cubic BiIrS (P2_13), Ir vacancy defect (VIr), in the growth that favours it most / r2SCAN with HSE06 band edges / formation energy with Fermi level at valence band top (charge -3): 4.22 eV
orthorhombic ferrous sulfate (Pnma) / rev-vdW-DF2 / formation energy: -1.28 eV per atom; vs measured: FeSO4 (phase not stated): formation enthalpy -220.5 kcal/mol (298 K)
Si2N2O(110) with a Fe(110) overlayer / r2SCAN+rVV10 (remark: this method failed its lab check) / work of separation: 2.31 J/m² / work of adhesion (at most twice the metal's surface energy): 2.31 J/m² / contact angle: 101 degrees
monoclinic BaCaCoN2 (C2/m), (001) slab, Ba termination above N / DFT (r2SCAN) (remark: The ionisation energy lies outside the usual range, so it may be wrong) / tensile surface stress averaged over directions: 1.1 N/m